r²SCAN run on YScCuAg (P4mm) finished: n(Y 4d) per atom summed over filled states = 2.2, normalized first moment of the occupied Y 4d projected density of states about EF = -1.85 eV, n(Sc 3d) per atom summed over filled states = 1.9, normalized first moment of the occupied Sc 3d projected density of states about EF = -1.75 eV, n(Cu 3d) per atom summed over filled states = 9.7, normalized first moment of the occupied Cu 3d projected density of states about EF = -3.20 eV
r²SCAN run on BaCaLa2Co (P4/mmm, #123) finished: n(Co 3d) per atom summed over filled states = 8.0, normalized first moment of the occupied Co 3d projected density of states about EF = -1.66 eV
r2SCAN+U run on Na5LiFe2(CO3)2(PO4)2 (Pm, #6) finished: n(O 2p) per atom summed over filled states = 5.0, mean energy of the filled oxygen 2p states measured from the valence band edge = -4.47 eV
r²SCAN run on beta-CdUO4 finished: n(Cd 4d) per atom summed over filled states = 9.9, mean energy of the filled cadmium 4d states measured from the valence band edge = -6.20 eV, n(U 6d) per atom summed over filled states = 1.6, mean energy of the filled uranium 6d states measured from the valence band edge = -3.13 eV, n(U 5f) per atom summed over filled states = 2.5, mean energy of the filled uranium 5f states measured from the valence band edge = -1.72 eV
r²SCAN run on Gd2YPt2CuIn3 (Amm2, #38) finished: n(Gd 5d) per atom summed over filled states = 2.1, normalized first moment of the occupied Gd 5d projected density of states about EF = -2.60 eV, n(Gd 4f) per atom summed over filled states = 7.1, normalized first moment of the occupied Gd 4f projected density of states about EF = -5.28 eV, n(Y 4d) per atom summed over filled states = 2.0, normalized first moment of the occupied Y 4d projected density of states about EF = -2.51 eV
r2SCAN+U run on Mn3Fe2Sb(PO4)6 (P1, #1) finished: n(Sb 5p) per atom summed over filled states = 1.1, mean energy of the filled antimony 5p states measured from the valence band edge = -8.33 eV, n(P 3p) per atom summed over filled states = 1.0, mean energy of the filled phosphorus 3p states measured from the valence band edge = -6.31 eV, n(O 2p) per atom summed over filled states = 5.0, mean energy of the filled oxygen 2p states measured from the valence band edge = -4.16 eV
r²SCAN run on Ir2B (Fdd2, #43) finished: n(Ir 5d) per atom summed over filled states = 7.8, normalized first moment of the occupied Ir 5d projected density of states about EF = -3.67 eV, n(B 2p) per atom summed over filled states = 2.6, normalized first moment of the occupied B 2p projected density of states about EF = -5.54 eV
r²SCAN run on Zr4AlC2S (P-6m2, #187) finished: n(S 3p) per atom summed over filled states = 4.6, normalized first moment of the occupied S 3p projected density of states about EF = -5.05 eV
r2SCAN+U run on CuMnV4O12 (C2, #5) finished: n(O 2p) per atom summed over filled states = 4.8, mean energy of the filled oxygen 2p states measured from the valence band edge = -3.91 eV
r2SCAN+rVV10 run on Y6RuTe2 (P-62m) finished: n(Y 4d) per atom summed over filled states = 2.1, normalized first moment of the occupied Y 4d projected density of states about EF = -1.71 eV, n(Ru 4d) per atom summed over filled states = 7.5, normalized first moment of the occupied Ru 4d projected density of states about EF = -2.14 eV, n(Te 5s) per atom summed over filled states = 1.6, normalized first moment of the occupied Te 5s projected density of states about EF = -12.55 eV
r2SCAN+rVV10 run on TlGeBrF2 (P2_1/m, #11) finished: n(Ge 4p) per atom summed over filled states = 1.2, mean energy of the filled germanium 4p states measured from the valence band edge = -3.42 eV, n(Br 4p) per atom summed over filled states = 5.3, mean energy of the filled bromine 4p states measured from the valence band edge = -1.84 eV, n(F 2p) per atom summed over filled states = 5.6, mean energy of the filled fluorine 2p states measured from the valence band edge = -4.42 eV
r²SCAN run on Cu3BSe4 (I-42m) finished: n(Cu 3d) per atom summed over filled states = 9.6, normalized first moment of the occupied Cu 3d projected density of states about EF = -2.53 eV, n(B 2p) per atom summed over filled states = 2.3, n(Se 4p) per atom summed over filled states = 4.5, normalized first moment of the occupied Se 4p projected density of states about EF = -3.70 eV
r²SCAN run on YAu3Ga2 (C2/m) finished: n(Ga 4p) per atom summed over filled states = 2.5, normalized first moment of the occupied Ga 4p projected density of states about EF = -3.54 eV
r2SCAN+U+rVV10 run on Rb2CuCl4 (Cmce, #64) finished: n(Rb 4p) per atom summed over filled states = 6.0, mean energy of the filled rubidium 4p states measured from the valence band edge = -9.17 eV, n(Cu 3d) per atom summed over filled states = 9.3, mean energy of the filled copper 3d states measured from the valence band edge = -3.49 eV, n(Cl 3p) per atom summed over filled states = 5.7, mean energy of the filled chlorine 3p states measured from the valence band edge = -1.80 eV
r²SCAN run on TaRuIrZn (F-43m, #216) finished: n(Ta 5d) per atom summed over filled states = 3.9, normalized first moment of the occupied Ta 5d projected density of states about EF = -4.07 eV, n(Ru 4d) per atom summed over filled states = 7.5, normalized first moment of the occupied Ru 4d projected density of states about EF = -3.13 eV, n(Ir 5d) per atom summed over filled states = 8.1, normalized first moment of the occupied Ir 5d projected density of states about EF = -4.04 eV
r²SCAN run on KMgBO3 (P2_13, #198) finished: n(K 3p) per atom summed over filled states = 6.0, mean energy of the filled potassium 3p states measured from the valence band edge = -11.33 eV, n(B 2p) per atom summed over filled states = 1.1, mean energy of the filled boron 2p states measured from the valence band edge = -3.66 eV, n(O 2p) per atom summed over filled states = 5.2, mean energy of the filled oxygen 2p states measured from the valence band edge = -2.05 eV